First-principles data

- ZrGeTe3Se (Cmc21): r²SCAN+rVV10 electron affinity of the monolayer 3.91 eV, monolayer thickness excluding van der Waals radii 7.64 Å, centre-to-centre layer separation in the crystal 8.41 Å, closest atomic contact between neighboring layers 3.68 Å
- monoclinic BiBrCl$_{4}$ (C2/c): r²SCAN+rVV10 electron affinity of the monolayer 4.81 eV, monolayer thickness excluding van der Waals radii 6.31 Å, centre-to-centre layer separation in the crystal 9.69 Å, closest atomic contact between neighboring layers 3.50 Å
- monoclinic Bi$_{2}$RhSe$_{4}$Br (C2/m): r²SCAN+rVV10 electron affinity of the monolayer 4.12 eV, monolayer thickness excluding van der Waals radii 3.01 Å, centre-to-centre layer separation in the crystal 4.46 Å, closest atomic contact between neighboring layers 3.26 Å
- hexagonal NbSe$_{2}$ (P6$_{3}$/mmc): r²SCAN+rVV10 electron affinity of the monolayer 5.52 eV, monolayer total magnetic moment 1 μB per formula unit, monolayer thickness excluding van der Waals radii 3.35 Å, monolayer strain on release from the crystal 0.0 %, centre-to-centre layer separation in the crystal 6.50 Å, closest atomic contact between neighboring layers 3.74 Å
- Pb2As3O6Cl (Pnma): r²SCAN+rVV10 electron affinity of the monolayer 2.37 eV, monolayer thickness excluding van der Waals radii 7.98 Å, centre-to-centre layer separation in the crystal 9.68 Å, closest atomic contact between neighboring layers 3.27 Å
- trigonal HfZr$_{2}$Se$_{6}$ (P$\bar{3}$1m): r²SCAN+rVV10 electron affinity of the monolayer 5.10 eV, monolayer thickness excluding van der Waals radii 3.13 Å, monolayer strain on release from the crystal 0.0 %, centre-to-centre layer separation in the crystal 6.19 Å, closest atomic contact between neighboring layers 3.75 Å
- triclinic RbReH$_{2}$Cl$_{8}$ (P$\bar{1}$): r²SCAN+rVV10 electron affinity of the monolayer 6.53 eV, monolayer total magnetic moment 2 μB per formula unit, monolayer thickness excluding van der Waals radii 3.56 Å, centre-to-centre layer separation in the crystal 5.78 Å, closest atomic contact between neighboring layers 3.14 Å
- monoclinic Sn$_{2}$O$_{3}$ (C2/m): r²SCAN+rVV10 electron affinity of the monolayer 3.25 eV, monolayer thickness excluding van der Waals radii 4.95 Å, centre-to-centre layer separation in the crystal 6.58 Å, closest atomic contact between neighboring layers 3.24 Å
- trigonal Li$_{2}$SeBr$_{6}$ (P$\bar{3}$1m): r²SCAN+rVV10 electron affinity of the monolayer 4.70 eV, monolayer thickness excluding van der Waals radii 3.00 Å, monolayer strain on release from the crystal 0.3 %, centre-to-centre layer separation in the crystal 6.27 Å, closest atomic contact between neighboring layers 3.89 Å